| Formula | Space group | Theory | Remark | Result |
|---|---|---|---|---|
| hexagonal Eu1 Mg2 | P6_3/mmc, #194 | r²SCAN | - | total magnetic moment 0.00 μB per formula unit |
| orthorhombic Cd1 Eu1 Ge1 S4 | Ama2, #40 | LAK | - | total spin moment 7.0 μB per formula unit |
| MnCo7 | Im-3m | HSE06 | - | magnetic moment 18.66 μB/formula unit |
| Sr2MgIn2N4 | C2/c | r²SCAN | - | magnetic moment 0.00 μB per formula unit |
| α-TiPd | - | vdW-DF-cx | - | net moment 0.00 μB/formula unit |
| tetragonal Cd13 Li2 Sn2 Te16 | P-42m, #111 | r2SCAN+rVV10 | - | magnetic moment 0.00 μB per formula unit |
| triclinic Au1 Cu16 O32 Y7 | P1, #1 | HSE06 | the magnetic order is undecided | magnetic moment 4.00 μB per formula unit |
| orthorhombic C3 Ga1 Sc3 | Pmma, #51 | r2SCAN+rVV10 | - | total magnetic moment 0.00 μB per formula unit |
| I-Cu2WSe4 | - | r²SCAN | - | magnetic moment 0.00 μB per formula unit |
| Tl2SeO4 | Pnma | r2SCAN+rVV10 | - | net moment 0.00 μB/formula unit |
| tetragonal Co4 Pt1 | I4/m, #87 | PBEsol+SOC | - | magnetic moment 6.91 μB/formula unit |
| LiCrV4O12 | C2/c | r2SCAN+U | the magnetic order is undecided | magnetic moment per formula unit 3.00 μB |
| tetragonal Sb1 Sn2 Te2 | I4/m, #87 | r²SCAN | - | magnetic moment 0.00 μB per formula unit |
| monoclinic Al1 V1 | P2_1/m, #11 | r²SCAN | - | magnetic moment 0.00 μB per formula unit |
| monoclinic Co2 Nb1 Si1 | P2_1/m, #11 | r²SCAN | the magnetic order is undecided | net moment 2.03 μB/formula unit |
| tetragonal O64 Ru1 Zr31 | P-42m, #111 | r²SCAN | - | net magnetic moment 0.00 μB per formula unit |
| monoclinic Li4 O3 | Pm, #6 | r²SCAN | - | net moment per formula unit 0.00 μB |
| Sr2CuF6 | I4/mmm | r2SCAN+U | - | magnetic moment 0.00 μB/formula unit |
| tetragonal Cr1 Mn3 Nb4 | P4/mmm, #123 | PBEsol | - | total spin moment 0.24 μB per formula unit |
| orthorhombic Se2 Sn1 | Pmc2_1, #26 | HSE06+D3 | - | total magnetic moment 0.00 μB per formula unit |
| hexagonal Ge1 Si1 Th1 | P-6m2, #187 | r²SCAN | - | net magnetisation per formula unit 0.00 μ_B |
| tetragonal Be1 Co4 Fe2 Ni1 | P4/mmm, #123 | r²SCAN | - | net magnetic moment 12.50 μB/formula unit |
| Ba8ZrTi7O24 | I4mm | HSE06 | - | net moment 0.00 μB/formula unit |
| orthorhombic Nb2 O8 Ru1 V1 | Immm, #71 | PBEsol | doubtful; another spin order may be lower | total magnetic moment 0.54 μB/formula unit |
| cubic Co1 Nb1 | Pm-3m, #221 | r²SCAN | - | net moment per formula unit 1.9 μB |
| trigonal Ga2 N3 Ti2 V2 | P-3m1, #164 | r²SCAN | the magnetic order is undecided | magnetic moment 0.00 μB/formula unit |
| rhombohedral Ge1 O3 Sn1 | R-3, #148 | PBEsol | - | net magnetic moment 0.00 μB per formula unit |
| orthorhombic Te2 W1 | Pmn2_1, #31 | BEEF-vdW | - | net magnetic moment 0.00 μB/formula unit |
| hexagonal Al4 Ba4 Ge3 Si1 | P6_3/mmc, #194 | r2SCAN+rVV10 | - | magnetic moment 0.00 μB per formula unit |
| hexagonal B4 Mg3 | P6_3/mmc, #194 | r²SCAN | - | magnetic moment per formula unit 0.00 μB |
| trigonal Al1 C1 N1 Si1 | P3m1, #156 | r²SCAN | - | total spin moment 0.00 μB per formula unit |
| hexagonal B1 Ba1 Nd1 O4 | P-62m, #189 | r²SCAN | 4f moments left out | magnetic moment per formula unit 0.00 μB |